Calculated properties

Task: estimate the DFT (r2SCAN) result for the lanthanum yttrium sulfide LaY3S6 (P2_1/m).
Answer: specific heat cv at 298 K 0.385 J g⁻¹ K⁻¹

Task: estimate the r²SCAN with spin–orbit coupling result for holes in AcBr3 (P63/m).
Answer: thermoelectric power (TEP) at room temperature with doping of 1e+18 per cubic centimetre 623 uV/K, thermoelectric power (TEP) at room temperature with doping of 1e+19 per cubic centimetre 426 uV/K, thermoelectric power (TEP) at room temperature with doping of 1e+20 per cubic centimetre 234 uV/K and thermoelectric power (TEP) at room temperature with doping of 1e+21 per cubic centimetre 81 uV/K

Task: estimate the DFT (r2SCAN) result for Heusler SnNi2Mg.
Answer: shear modulus G 54.6 GPa, Young's modulus 144 GPa, Poisson ratio (ν) 0.32, density ρ 7.58 g/cm^3, bulk modulus 130 GPa and Ranganathan–Ostoja-Starzewski anisotropy index 2.0

Q: What does r²SCAN+U give for the strontium lanthanum manganese oxide Sr4LaMn5O15 (C2/m)?
A: The magnetic moment per atom is 0.0 μ_B/atom.

Q: What does DFT (r2SCAN) give for the zirconium aluminum selenide Zr2AlSe (Cmcm)?
A: The bare Drude plasma energy is 3.36 eV, the minimum unscreened plasma energy over polarizations is 1.25 eV, the lowest plasmon excitation energy is 17.95 eV, the total solar absorptance of an opaque surface is 50 %, the visible light transmission (VLT) through a 10 nm film is 31 % and the width of the photon-energy range with hyperbolic dispersion is 0.19 eV.

Task: estimate the r²SCAN+rVV10 result for C8H14Cl4CuN4S2 (P-1).
Answer: electron effective mass for density of states calculations 4.5 m0, effective density of states for electrons at room temperature 2.4e+20 cm^-3, energy distance to the next-lowest conduction band with the same spin orientation 0.01 eV, energy of the opposite-spin conduction band minimum above the CBM 2.99 eV, mh 17 m0 and hole density-of-states effective mass 8.2 m0

Q: What does r²SCAN+rVV10 with HSE06 band edges give for the rhombohedral KErS2(10-14)/orthorhombic SrCaSn(001) interface (remark: 4f levels left out)?
A: The valence band step from SrCaSn to KErS2 is -2.64 eV and the conduction band step from SrCaSn to KErS2 is -0.06 eV.

Task: estimate the hybrid DFT (HSE06) result for LaRh4O8 (C2/m).
Answer: calculated Eg 0.6 eV

Task: estimate the r²SCAN+U result for CaNi3(CO3)4 (R32) (at 600 K).
Answer: lattice thermal conductivity 1.8 W/(m·K), lattice thermal conductivity κ_pure of isotopically pure material 1.8 W/(m·K), phonon thermal conductivity κph in grains of size 100 nm 1.7 W/(m·K), phonon thermal diffusivity Dph 0.51 mm²/s and CV/V 3.42 MJ/(m³ K)

Q: What does DFT (PBEsol) give for the lithium iron fluoride LiFeF4 (Cmmm) (+0.8% strain applied along the [100] axis)?
A: The magnetic moment per atom is 0.0 μ_B/atom.

Q: What does DFT (r2SCAN) give for Sc2SiTe (Cmcm)?
A: The average volume per atom is 22 Å3/atom.

Q: What does DFT (r2SCAN) give for CuNbN2 (R-3m)?
A: The ν of the strongest IR band is 169 cm⁻¹, the maximum IR mode intensity is 6739 km/mol, the total IR intensity is 9774 km/mol and the maximum polar LO phonon wavenumber is 685 cm⁻¹.

Q: What does DFT (r2SCAN) give for CrN (chromium nitride) (I4/m)?
A: The magnetic moment per atom is 0.0 μ_B/atom.

Task: estimate the DFT (r2SCAN) result for intermetallic ScAu6Zn5 (Cmmm).
Answer: bare Drude plasma energy 5.91 eV, minimum unscreened plasma energy over polarizations 5.26 eV, lowest plasmon excitation energy 11.51 eV, plasmonic FOM (−Re ε/Im ε) at 633 nm 0.83, total solar absorptance of an opaque surface 25 % and visible light transmission (VLT) through a 10 nm film 19 %

Task: estimate the r²SCAN with HSE06 band edges result for HfSi2 on a Si(001) substrate, with segregated Sb (remark: this method failed its lab check).
Answer: n-type Schottky barrier height 0.21 eV and p-type Schottky barrier height 0.91 eV

Q: What does HISS give for In4Al3As2Sb5 (R3m) (+3% uniaxial strain along [0001], other dimensions held)?
A: The calculated Eg is 0.3 eV.